Computed values

We ran PBEsol on CaIrInH6 [F-43m, No. 216] and found that its unit cell volume (Z = 4) is 408.6 Å³.